Calculated properties

crystal; space group; functional; energy above hull [meV/atom]; cohesive energy [eV/atom]; states at Fermi level [per eV per atom]; unenhanced Sommerfeld coefficient [mJ/(mol K²)]; density [g/cm³]
VMnNi2; P4/mmm; r2SCAN; 0.0; 4.55; 0.38; 3.56; 7.93
Y6MgIn3 intermetallic; P21/m, No. 11; r2SCAN; 71; 3.76; 0.73; 17.1; 5.36